formula	symmetry	theory	result
BiSe2Br4	P-1, no. 2	r2SCAN+rVV10	electric field gradient Vzz at Bi 6.85 ×10²¹ V/m²; EFG asymmetry parameter η at the Bi site 0.15; size of the Bi NMR quadrupolar coupling CQ 69.9 MHz; highest zero-field quadrupole resonance frequency of the Bi nuclei 11.6 MHz
Tl2TeI2Br4	I4/m, no. 87	r2SCAN+rVV10	electric field gradient Vzz at Tl -0.90 ×10²¹ V/m²; EFG asymmetry parameter η at the Tl site 0.00; electric field gradient Vzz at Te -10.2 ×10²¹ V/m²; EFG asymmetry parameter η at the Te site 0.00; electric field gradient Vzz at I 49.3 ×10²¹ V/m²; EFG asymmetry parameter η at the I site 0.00
Ce4TiO4S4	C2/m, no. 12	DFT-r2SCAN	electric field gradient Vzz at Ti -9.14 ×10²¹ V/m²; EFG asymmetry parameter η at the Ti site 0.08; size of the Ti NMR quadrupolar coupling CQ 54.6 MHz; highest zero-field quadrupole resonance frequency of the Ti nuclei 11.7 MHz
LaTiNbO6	P-31c	DFT-r2SCAN	electric field gradient Vzz at O -0.99 ×10²¹ V/m²; EFG asymmetry parameter η at the O site 0.88; size of the O NMR quadrupolar coupling CQ 0.611 MHz; highest zero-field quadrupole resonance frequency of the O nuclei 0.165 MHz
Ba3Pd3Cu	C2/m, no. 12	DFT-r2SCAN	electric field gradient Vzz at Cu 4.10 ×10²¹ V/m²; EFG asymmetry parameter η at the Cu site 0.22; size of the Cu NMR quadrupolar coupling CQ 21.8 MHz; highest zero-field quadrupole resonance frequency of the Cu nuclei 11.0 MHz
LaMnNiC2	I-4m2, no. 119	DFT-r2SCAN	electric field gradient Vzz at C -1.01 ×10²¹ V/m²; EFG asymmetry parameter η at the C site 0.39
BaSbO2Cl	Cmcm, no. 63	DFT-r2SCAN	electric field gradient Vzz at Ba 0.64 ×10²¹ V/m²; EFG asymmetry parameter η at the Ba site 0.84; size of the Ba NMR quadrupolar coupling CQ 3.68 MHz; highest zero-field quadrupole resonance frequency of the Ba nuclei 2.04 MHz; electric field gradient Vzz at Sb -30.2 ×10²¹ V/m²; EFG asymmetry parameter η at the Sb site 0.27
Cu3Si (tricopper silicide)	Cmmm, no. 65	DFT-r2SCAN	electric field gradient Vzz at Si 1.95 ×10²¹ V/m²; EFG asymmetry parameter η at the Si site 0.61